First-principles data

| compound | symmetry | case | theory | result |
|---|---|---|---|---|
| GeAsSe | Pnna | +2.25% uniaxial strain along [010], other dimensions held | r2SCAN+D3(BJ) | lowest zone-centre optic mode frequency (negative when imaginary) 22.87 1/cm |
| Ag2BeSiTe4 | No. 82 | - | r2SCAN+rVV10 | average electron effective mass 0.34 mₑ |